Computed values

- SrBiCuSe3 (space group P21/m): r2SCAN+rVV10 electron effective mass along the b axis 0.15 m_0, electron effective mass along [100] 0.44 m_0, conduction-band effective mass normal to the (001) plane 12 m_0
- Na3Ni2ScO6 (space group C2/m): r2SCAN+U electron effective mass along the b axis 1.8 m_0, effective electron mass at 7° to the ab-plane normal 3.8 m_0
- RbBiP2S6 (space group P21): r2SCAN+rVV10 electron effective mass along the b axis 2.4 m_0, electron effective mass at 9° from the normal to the bc plane 7.8 m_0, electron effective mass in a direction tilted 9 degrees from the c axis 21 m_0
- BaEuAg2Te2F2 (space group P4mm): r2SCAN meta-GGA m_n* parallel to the (001) plane 0.25 m_0, electron m* (∥ c) 0.37 m_0
- YAg5S4 (space group Immm): r2SCAN meta-GGA electron m* (∥ c) 0.16 m_0, electron effective mass along [100] 0.18 m_0, electron effective mass along the b axis 0.27 m_0
- MgFeAl6Si2O12(BO3)2 (space group Pmc21): r2SCAN+U electron m* (∥ c) 0.93 m_0, electron effective mass along [100] 1.1 m_0, electron effective mass along the b axis 1.1 m_0
- KLuSiS4 (space group P21): r2SCAN meta-GGA electron effective mass along the b axis 0.81 m_0, electron effective mass at 2° from the a axis 0.99 m_0, effective electron mass at 2° to the ab-plane normal 10 m_0
- Rb3CePu2O9 (space group Cm): r2SCAN meta-GGA electron effective mass at 11° from the a axis 10 m_0, effective electron mass at 11° to the ab-plane normal 14 m_0, electron effective mass along the b axis 29 m_0